{"formula": "Co3Mn2Si", "sg": "P63/mmc", "xc": "r2SCAN meta-GGA", "theoretical density [g/cm3]": 7.16, "E_compound − E_competing phases [meV atom⁻¹]": 120, "cohesive energy [eV per atom]": 4.49, "electronic DOS g(EF) [per eV per atom]": 0.56}
{"formula": "Ti8C3Sb2N3", "sg": "P-3m1", "xc": "r2SCAN meta-GGA", "width of the photon-energy range with hyperbolic dispersion [eV]": 0.00, "⟨ε2^inter⟩ (800–2500 nm)": 48}
{"formula": "Ba4MgCd", "sg": "P4/mmm", "xc": "HISS", "remark": "without LO-TO splitting", "ω_max(Γ) [cm^-1]": 158}
{"formula": "pentaniobium trisilicide(1 1 0) surface", "sg": "I4/mcm", "xc": "r2SCAN meta-GGA", "γ_surf [J/m²]": 2.6}
{"formula": "Y2Ni2Cu3", "sg": "C2/m", "case": "(100) surface, 8.8 Å film", "xc": "DFT-LDA", "remark": "doubtful: it includes the strain energy of another functional's geometry", "γ_surf [J/m²]": 1.4}
{"formula": "Ni2Er7Te2", "sg": "Imm2", "xc": "r2SCAN meta-GGA", "orbital-resolved DOS at EF for Er 5d (eV⁻¹ per Er atom)": 0.82, "orbital-resolved DOS at EF for Ni 3d (eV⁻¹ per Ni atom)": 0.25, "orbital-resolved DOS at EF for Te 5s (eV⁻¹ per Te atom)": 0.010, "orbital-resolved DOS at EF for Te 5p (eV⁻¹ per Te atom)": 0.057}
{"formula": "α-quartz silicon dioxide", "sg": "P3121", "xc": "HSE06 hybrid DFT", "calculated band gap [eV]": 7.8, "lab value": "band gap 9.0 eV (quartz, approximate)"}
{"formula": "In2AgY", "sg": "I4/mmm", "xc": "r2SCAN meta-GGA", "11 component of the elastic stiffness tensor in Voigt notation [GPa]": 118, "12 component of the elastic stiffness tensor in Voigt notation [GPa]": 36.0, "13 component of the elastic stiffness tensor in Voigt notation [GPa]": 52.8, "33 component of the elastic stiffness tensor in Voigt notation [GPa]": 98.1, "44 component of the elastic stiffness tensor in Voigt notation [GPa]": 49.5, "66 component of the elastic stiffness tensor in Voigt notation [GPa]": 26.4}
{"formula": "tetragonal Cu3YBa2O6", "sg": "P4/mmm", "case": "Vac_Ba⁰ center, Ba-rich chemical potentials", "xc": "r2SCAN meta-GGA", "formation energy [eV]": 6.5}
{"formula": "MnP4O12", "sg": "P21", "xc": "r²SCAN+U", "Curie temperature TC [K]": 3.9, "T_MFA [K]": 6.1, "TCW [K]": 6.1, "energy span of the magnon dispersion [meV]": 2.2, "magnon stiffness [meV Å²]": 5.4, "exchange stiffness [pJ/m]": 0.03}
{"formula": "ZnP", "sg": "P-1", "xc": "r2SCAN meta-GGA", "remark": "without LO-TO splitting", "ω_max(Γ) [cm^-1]": 422}
{"formula": "dolomite calcium magnesium carbonate", "sg": "R-3", "case": "La_Ca center", "xc": "r²SCAN with HSE06 band edges", "(+/0) thermodynamic transition level above the valence band edge [eV]": 5.57, "(+/0) thermodynamic transition level below the conduction band edge [eV]": 1.64, "(0/-) thermodynamic transition level above the valence band edge [eV]": 5.61, "(0/-) thermodynamic transition level below the conduction band edge [eV]": 1.60}